DFT results

| formula | space group | system | theory | remark | result |
|---|---|---|---|---|---|
| AlAsTe | P213 | - | r2SCAN | - | B/G 1.60; longitudinal sound velocity v_L 4.74 km s⁻¹; transverse sound velocity 2.77 km s⁻¹; average elastic wave velocity v_m 3.07 km s⁻¹; T_Debye 321 K; minimum lattice thermal conductivity 0.71 W m-1 K-1 |
| NaSc2NbO6 | R3 | - | r2SCAN | doubtful: two programs disagree under PBEsol | average electron effective mass 2.63 m₀ |
| TaTiW2 | P2/m | - | r2SCAN | - | resistivity ρ at 300 K 16.6 μΩ cm |
| Rh8Ag | I4/mmm | - | r2SCAN | - | D(E) averaged from about 0.2 eV below to about 0.2 eV above E_F 1.363 states/eV per atom |
| NbRuB(311) surface | Pmma | - | r2SCAN | - | surface energy 2.79 J/m2 |
| BaNi2(PO4)2(0001) surface | R-3 | terminated by a half layer of Ba, with O beneath, from the bulk band edges | HSE06 | - | surface ionisation energy 5.76 eV |
| Y2Ni4PtGe3 | P-4m2 | - | r2SCAN | - | imaginary part of the dielectric constant due to interband transitions at 0.5 eV 72; imaginary part of the dielectric constant due to interband transitions at 0.75 eV 40; imaginary part of the dielectric constant due to interband transitions at 1 eV 29; imaginary part of the dielectric constant due to interband transitions at 1.25 eV 21; imaginary part of the dielectric constant due to interband transitions at 1.5 eV 17; imaginary part of the dielectric constant due to interband transitions at 2 eV 16 |
| TaMoCuPt | Pmmm | on the lattice of TaMoIrPt | PBEsol+DMFT | - | maximum dynamically screened moment of a d shell in the paramagnetic state 0.240 μB; maximum equal-time d-shell moment 1.774 μB; quasiparticle mass renormalisation 1.118 |
| K4Sc3PaS8 | R-3m | - | r2SCAN | - | volume per atom 24.0 A^3/atom |
| Sc2AlO | P63/mmc | - | MACE-MPA-0 (machine-learned potential) | - | lowest q = 0 optical phonon frequency ν_opt (minus sign if imaginary) 92.60 cm⁻¹ |
| tetragonal ThOSe(001) on a cubic TiCoSb(100) substrate | - | - | r²SCAN+rVV10 with HSE06 band edges | - | valence band offset ΔE_v (positive if lower in the substrate) -0.70 eV; conduction band offset ΔE_c (positive if lower in the substrate) -0.78 eV |
| TiRu3Al2(11-20) surface | P-3m1 | - | r2SCAN | on (11−20), next to Ru and Ti | dissociation barrier of adsorbed N2 (r2SCAN) 1.27 eV; r²SCAN transition state energy for dissociative chemisorption of N2 -0.34 eV |